## Pr2(HPO3)3·H2O (P2_1/c), N_O, 4e site (0.34, 0.12, 0.8)
r2SCAN with HSE06 band edges results
E_ZPL (electron capture, initial charge 0): 4.10 eV
Franck-Condon shift d_FC for capture of an electron by a center of charge 0: 1.44 eV
luminescence band maximum for radiative capture of an electron by the defect with charge 0: 2.66 eV
emission FWHM at room temperature for electron capture in charge state 0: 0.82 eV

## NaBC6H3F5 (P2_1)
r2SCAN+rVV10 results
d_NN(B–H): 1.22 Å
d_NN(C–F): 1.33 Å
smallest carbon–carbon separation d_min: 1.38 Å
d_NN(Na–H): 2.28 Å

## Sc8C3ON3 (R-3m)
r²SCAN results
zz component of the C electric-field-gradient tensor in its principal axis system: 0.84 ×10²¹ V/m²
η_Q(C): 0.13
zz component of the O electric-field-gradient tensor in its principal axis system: 0.81 ×10²¹ V/m²
η_Q(O): 0.00
magnitude of the O quadrupole coupling constant: 0.500 MHz
max. NQR freq. (O): 0.150 MHz

## hexagonal Li2O2
r²SCAN results
electron density-of-states effective mass: 1.4 m_0
conduction-band effective DOS at room temperature: 4e+19 per cm³
energy offset of the second conduction band from the first: 2.23 eV
hole effective mass m_h*: 3.8 m_0
hole DOS effective mass: 10 m_0
effective density of states in the valence band at room temperature: 8.2e+20 per cm³

## Rb6Cl5F (C2/m)
HSE results
computed direct band gap: 6.31 eV
computed band gap with SOC: 6.28 eV

## C18H20MnN4O6S2 (P-1)
r2SCAN+rVV10 results
bulk modulus B: 23 GPa

## Sc2V2O7(010) slab (P-1), terminated by O over O, Sc, V, O and O
r2SCAN+U results
magnetic moment within the atomic spheres of the uppermost V atoms: 0.76 μB

## Ag2Se2O7 (P-1)
r2SCAN + SOC results
valence-band spin-splitting energy: 0.00 meV
spin-splitting parameter α of the valence band: 0.00 eV Å
magnitude of the conduction-band spin splitting: 0.00 meV
conduction band spin splitting parameter α_c: 0.00 eV Å